{"formula": "TiVMn", "sg": "Imma", "xc": "GGA-PBEsol", "unit cell volume (Z = 4) [Å³]": 158.8}